| formula | space group | theory | bare Drude plasma energy [eV] | minimum unscreened plasma energy over polarizations [eV] | lowest plasmon frequency [eV] | plasmonic quality factor −ε1/ε2 at 633 nm | opaque-surface solar absorptance α_sol [%] | light transmittance τv of a 10 nm layer [%] |
|---|---|---|---|---|---|---|---|---|
| HfNb2Mo | Immm | r2SCAN | 6.01 | 5.31 | 10.44 | 0.03 | 36 | 20 |